Calculated properties

HSE run on FePt2 in P-62m finished: total magnetic moment = 4.18 μB per formula unit
AM05 run on Mg4MnCd3S4Te4 in Cm, monoclinic (remark: another spin order may be lower) finished: total magnetic moment per formula unit = 5.00 μB
GGA-PBEsol run on MnVO4 in Cmmm, orthorhombic finished: magnetic moment = 3.30 μB/formula unit
SCAN+rVV10 run on BiTiF6 in R-3, rhombohedral (remark: another spin order may be lower) finished: magnetic moment = 1.00 μB per formula unit
r²SCAN run on Ti5AlPb2 in I4/mcm finished: magnetic moment = 0.00 μB/formula unit
r2SCAN+U run on MnPd2F6 in Pbca, orthorhombic finished: total magnetic moment per formula unit = 0.00 μB
r²SCAN run on YNi2C2 in Cm (remark: the magnetic order is undecided) finished: magnetic moment per formula unit = 0.26 μB
r²SCAN run on Ca2HgSn in Fm-3m, cubic finished: total spin moment per formula unit = 0.00 μB